Simulation summary

TaMo3S4Se4, Te_S center (site 2 of 4) in a sheet, 1 in every 12 substituted | vdW-DF-C09 (remark: doubtful) | WF: 5.50 eV
Sc4Ge2C [I4/mmm, No. 139] | r²SCAN | small-sphere absorption in water over the 400–700 nm range: 14 μm²/μm³ | small-sphere absorption in water over the 700–1350 nm range: 4.2 μm²/μm³
K2Nd2IrO7 [R-3c, No. 167], 193Ir Mössbauer spectrum | r²SCAN | Ir Mössbauer shift δ (w.r.t. Ir metal): 1.08 mm/s
Y2CoSe [Cmcm], (010) surface | r²SCAN | specific surface energy: 0.48 J m-2
Y3IrO6 [R-3], (11-23) surface | r²SCAN (remark: may be polar) | specific surface energy: 1.48 J m-2
Sr2Mg3In4Al [P-4m2, No. 115] | r²SCAN | density of states at the Fermi energy: 0.35 per eV per atom
GaV2O4 [I41/amd] | r²SCAN+U | density of states at the Fermi energy: 0.13 per eV per atom
alpha-MoCl3 [C2/m] | r²SCAN+U+rVV10 | average on-site plus induced spin moment μ_s per Mo: 3 μB
ordered Hf0.875Zr0.125O2 [P-1, No. 2] | r²SCAN | ΔE_hull: 0.0 meV atom⁻¹ | atomization energy per atom: 7.78 eV atom⁻¹ | density ρ: 9.55 g/cm^3 | ΔH_f (incl. SOC): -3.790 eV atom⁻¹ | spin-orbit-corrected cohesive energy E_coh: 7.67 eV atom⁻¹
AgV2F12 [P-1] | r²SCAN+rVV10 | formation energy from the elements: -2.64 eV atom⁻¹
Sc3MgRu2 [P4/mmm, No. 123] | r²SCAN | r2SCAN λ⟨ω²⟩ with spin-orbit correction where applied: 120 meV² | logarithmic moment ω_log of the Eliashberg spectral function at the r2SCAN level, after any spin-orbit correction: 18.5 meV
CsRbCd2Br6 [R32], (01-15) surface | r²SCAN+rVV10 | specific surface energy: 0.27 J m-2
Sc6InN7 [R-3, No. 148] | r²SCAN+rVV10 (remark: doubtful: it includes the strain energy of another functional's geometry) | formation energy from the elements: -1.95 eV atom⁻¹
LaMo3O6 [P-1, No. 2], temperature: 900, bands: hse06, carriers: electrons, doping: 19 | AMSET without the carriers' screening of phonons (r²SCAN's bands fitted to HSE06's, with spin-orbit coupling) | μ_e (AMSET, 900 K): 2 cm² V⁻¹ s⁻¹ | electron mobility μ_e at 900 K along the second-highest-mobility axis (AMSET): 1 cm² V⁻¹ s⁻¹ | relative contribution of polar optical phonons to electron scattering in the pure crystal at 900 K: 98 % | inverse electron lifetime due to polar phonons in the impurity-free crystal at 900 K: 469.9 per ps | μ_e (n = 10¹⁹ cm⁻³, 900 K, AMSET): 2 cm² V⁻¹ s⁻¹ | AMSET n-type conductivity at 900 K for n = 10¹⁹ cm⁻³: 3 S/cm
Tl3Bi2ScS6 [C2/m, No. 12] | r²SCAN shifted to the HSE06 gap + SOC | calculated E_onset − E_g: 0.62 eV | direct absorption onset at α = 10 μm⁻¹: 1.96 eV | optical absorption coefficient for vertical transitions at a wavelength of 589 nm: 18 per μm | ideal solar cell efficiency for a 0.5 μm thick absorber with direct absorption only: 16.4 %
Ca2GeSe4 [Ama2] | r²SCAN+rVV10 | energy offset between the first and second valence bands: 0.00 eV